Nd2Si2O7 (space group P-1) was studied in HSE06 hybrid DFT, where its unit cell volume equals 560.1 Å³ and its number of formula units Z equals 4. Within EAM (force field), CoAg2 (space group P-3m1) (remark: not the ground state) is found to have a cell volume V of 45.56 Å³ and a number of formula units Z of 1. Within DFT (PBEsol), CuZr2 (space group C2/m) is found to have a unit cell volume of 225.6 Å³ and a number of formula units Z of 4. NaCuTe (space group P4/nmm) was studied in r2SCAN meta-GGA, where its cell volume V equals 135.2 Å³ and its number of atoms in the cell equals 6. delafossite CuAlO2 (space group R-3m) was studied in SevenNet-0 (machine-learned potential), where its cell volume (hexagonal axes, 12 atoms) equals 122.7 Å³. CaNiZnSi2 (space group I-4m2) was studied in r2SCAN meta-GGA, where its unit-cell volume equals 161.3 Å³ and its number of atoms in the cell equals 10. Within rev-vdW-DF2, O (space group Cmcm) is found to have a volume of the conventional unit cell (8 atoms) of 93.56 Å³. Within HSE06+D3, CdGaSbTe (space group R3m) is found to have a unit cell volume (hexagonal axes, Z = 3) of 363.8 Å³. SrAlN (space group P4/nmm) was studied in HSE12s, where its unit cell volume (Z = 2) equals 111.4 Å³. MgZnGeO4 (space group Imma) was studied in MN15, where its volume of the unit cell (28 atoms) equals 285.2 Å³. Within r2SCAN meta-GGA, IO3 (space group R-3) is found to have a unit cell volume (hexagonal axes) of 305.0 Å³ and a number of formula units Z of 6. CsTlCrGeBr6 (space group I4/m) was studied in r2SCAN+rVV10, where its volume of the conventional unit cell (40 atoms) equals 1234 Å³. Within r2SCAN meta-GGA, MnVO3 (space group Cc) is found to have a conventional cell volume of 201.6 Å³ and a number of formula units Z of 4. Within r2SCAN+U, NaNi2O3 (space group P2/m) is found to have a unit cell volume of 113.6 Å³ and a number of atoms in the cell of 12. Within HSE06 hybrid DFT, Ba3CaGe2O8 (space group P-3m1) is found to have a unit-cell volume (14 atoms) of 226.2 Å³ and a volume per atom of 16.15 Å³. Ba3Ge7S17 (space group P1) was studied in HSEsol, where its cell volume (Z = 1) equals 644.8 Å³ and its volume per atom equals 23.88 Å³. AgGa2AsSe2 (space group I-4m2) was studied in DFT (PBEsol), where its cell volume (Z = 2) equals 286.0 Å³ and its volume per atom equals 23.84 Å³. Within DFT (PBEsol), Ti3Fe2Co (space group Cm) is found to have a unit cell volume of 154.3 Å³ and a number of formula units Z of 2. Ga4AlPN6 (space group R3) was studied in PET-OMat-S+D3(BJ) (machine-learned potential), where its volume of the conventional unit cell (hexagonal axes) equals 405.6 Å³ and its number of atoms in the cell equals 36. Within DFT (PBEsol), TiVGe2Si2 (space group C2) is found to have a unit cell volume (12 atoms) of 168.2 Å³. BaAlGaO3F2 (space group P-62c) was studied in SevenNet-l3i5 (machine-learned potential), where its cell volume V equals 218.2 Å³ and its number of formula units Z equals 2. Within rev-vdW-DF2, B3N2As (space group Cm) is found to have a volume of the unit cell of 126.5 Å³ and a number of atoms in the cell of 12. Within r2SCAN meta-GGA, LiCu7Ga8O16 (space group P1) is found to have a volume of the conventional unit cell of 374.4 Å³ and a number of formula units Z of 1. SnHgSe2 (space group I-42d) was studied in PET-MAD-S 1.6 (machine-learned potential), where its cell volume equals 542.4 Å³ and its number of atoms in the cell equals 16.